At the r²SCAN+rVV10 level, LaGaSi (No. 109) shows a total magnetic moment per formula unit of 0.00 μB.
According to r²SCAN, columbite-type ZnV2O6 has a total magnetic moment per formula unit of 0.00 μB.